Computed values

In2TeSe in P2/m / vdW-DF2 / unit-cell volume (8 atoms): 303.5 Å³ / volume per atom: 37.94 Å³
Hf2TiVO8 in Imm2 / PBEsol / unit-cell volume: 271.7 Å³ / number of formula units Z: 2
SmEuCuS3 in Pnma / r2SCAN / unit-cell volume: 526.8 Å³ / number of atoms in the cell: 24 / volume per atom: 21.95 Å³
La3AlO in Pm-3m / PBE / unit-cell volume: 128.2 Å³ / number of atoms in the cell: 5
AlInGaN3 in I4mm / PBE / unit-cell volume (12 atoms): 134.5 Å³
CaLaCu2 in Amm2 / r2SCAN / unit-cell volume (Z = 2): 194.7 Å³
Pt2HgPo3 in P-3m1 / vdW-DF3-opt2 / unit-cell volume: 321.8 Å³ / number of formula units Z: 2
PrScS3 in Pnma / r²SCAN+rVV10 / unit-cell volume (Z = 4): 445.8 Å³ / volume per atom: 22.29 Å³
WAsBi in Pmn2_1 / PET-OMAD-S (machine-learned potential) / unit-cell volume (6 atoms): 129.7 Å³
AlSb in Cmcm / revPBE / unit-cell volume (Z = 4): 198.3 Å³
Li9Cr2N7 in R3 / r2SCAN / unit-cell volume (hexagonal axes, Z = 3): 529.2 Å³
murashkoite (FeP) / LDA / unit-cell volume: 86.02 Å³ / number of formula units Z: 4
TiGe3C4 in P3m1 / PBEsol / unit-cell volume (Z = 1): 97.38 Å³
InAl2P3 in P3m1 / PBEsol+D3 / unit-cell volume: 131.9 Å³ / number of atoms in the cell: 6
CeBi3Se6 in P21/m / r²SCAN+rVV10 / unit-cell volume: 580.2 Å³ / number of atoms in the cell: 20
rhombohedral CrCl3 in R-3 / rVV10 / unit-cell volume (hexagonal axes, Z = 6): 535.4 Å³
BaAu4Sb2 in R-3m / r2SCAN / unit-cell volume (hexagonal axes): 519.3 Å³ / number of atoms in the cell: 21
Cs2CaCl2I2 in I4/mmm / r²SCAN+D3(BJ) / unit-cell volume (Z = 2): 562.6 Å³
ordered Sn0.5Ge0.5Sc2S4 in R3m / PBEsol / unit-cell volume (hexagonal axes, 42 atoms): 948.6 Å³
ordered Hf0.5Zr1.5Pd in P4mm / HISS / unit-cell volume: 119.4 Å³ / number of atoms in the cell: 6
La4Bi3Se in P2/c / r²SCAN+rVV10 / unit-cell volume (16 atoms): 548.8 Å³
Ti2MoAu in Ama2 / PET-OMAD-S (machine-learned potential) / unit-cell volume: 251.6 Å³ / number of atoms in the cell: 16 / volume per atom: 15.73 Å³
YNbGe in I4/mmm / r2SCAN / unit-cell volume (Z = 4): 253.4 Å³
C24H20N2O12 in P-1 / r²SCAN+rVV10 / unit-cell volume: 531.3 Å³ / number of formula units Z: 1
RbLi2InCl6 in R-3 / PBEsol / unit-cell volume (hexagonal axes): 818.8 Å³ / number of atoms in the cell: 30
Ti4MoAl in P4/mmm / HSE06 / unit-cell volume: 97.57 Å³ / number of atoms in the cell: 6
Mg7Ge9O24 in P2 / r2SCAN / unit-cell volume: 447.6 Å³ / number of atoms in the cell: 40 / volume per atom: 11.19 Å³
MnCo2In in Fm-3m / r2SCAN (remark: doubtful) / unit-cell volume: 216.8 Å³ / number of formula units Z: 4 / volume per atom: 13.55 Å³
Sr3MgFe2O9 in P-3m1 / PBEsol / unit-cell volume (Z = 1): 167.9 Å³
Ga4Se3S in P3m1 / r²SCAN+D3(BJ) / unit-cell volume: 189.8 Å³ / number of formula units Z: 1
PbCl2-type ThS2 in Pnma / r²SCAN+rVV10 / unit-cell volume: 268.4 Å³ / number of formula units Z: 4 / volume per atom: 22.37 Å³
Cs2NaRhCl6 in P-3m1 / PET-OMAD-S (machine-learned potential) / unit-cell volume (Z = 1): 295.1 Å³